Simulation summary

formula & space group & theory & remark & result \\
\hline
Cr3TlTe3 & P63/m & DFT (LDA) & - & cell volume 308.9 Å³; number of atoms in the cell 14 \\
K2Os3WO12 & Cm & DFT (r2SCAN) & - & unit-cell volume 528.1 Å³; number of atoms in the cell 36 \\
Ba3As2 & P-3m1 & PET-OMat-S (machine-learned potential) & - & cell volume (Z = 1) 195.9 Å³; volume per atom 39.18 Å³ \\
InGaSSe & Pmn21 & vdW-DF2 & doubtful: it relaxed to a cell whose proportions differ from the given one's by over 8% & unit cell volume 228.0 Å³; number of atoms in the cell 8 \\
CdI2-type PtO2 & - & r2SCAN+rVV10 & - & volume of the conventional unit cell 33.96 Å³; number of formula units Z 1 \\
CoNi2 & C2/m & DFT (r2SCAN) & - & cell volume V 126.7 Å³; number of atoms in the cell 12; volume per atom 10.56 Å³ \\
Sr4ZnCdBi4 & Cm & r2SCAN+rVV10 & - & volume of the unit cell 682.3 Å³; number of formula units Z 2 \\
CsCl-type PdMg & Pm-3m & SevenNet-l3i5 (machine-learned potential) & - & unit cell volume 32.44 Å³; number of formula units Z 1 \\
Sr2Pd4In3Bi & P-4m2 & DFT (r2SCAN) & - & unit-cell volume (Z = 1) 240.5 Å³; volume per atom 24.05 Å³ \\
PtAgCu2 & P2/m & DFT (LDA) & - & cell volume 53.46 Å³; number of formula units Z 1; volume per atom 13.36 Å³ \\
LuNi2SiH & Cmcm & DFT (r2SCAN) & - & unit cell volume (20 atoms) 239.6 Å³ \\
C4H6O2Se2 & P-1 & rVV10 & - & unit-cell volume 319.4 Å³; number of atoms in the cell 28 \\
Hf3ZrCo4Ni4In4 & P-43m & DFT-PBEsol & - & unit cell volume (16 atoms) 236.6 Å³ \\
VMnNi2 & I4/mmm & DFT (r2SCAN) & doubtful & unit cell volume 93.26 Å³; number of atoms in the cell 8 \\
TbNi5Ga & Pnma & DFT-PBE & - & conventional cell volume 376.9 Å³; number of formula units Z 4 \\
GaSb6P2As5 & R3m & WC & - & volume of the unit cell (hexagonal axes, 42 atoms) 1145 Å³ \\